Zn$_2$Ca$_2$OSe$_2$F$_2$ [I4/mmm, no. 139] / r²SCAN / cell volume V: 289.2 Å³ / number of formula units Z: 2